Within r2SCAN with HSE06 band edges, a substitutional samarium impurity at the lead site in orthorhombic PbUO4 in Pbcm (in the growth environment that most promotes this defect) (remark: further charges may be stable) is found to have a formation energy with Fermi level in mid gap of 0.44 eV.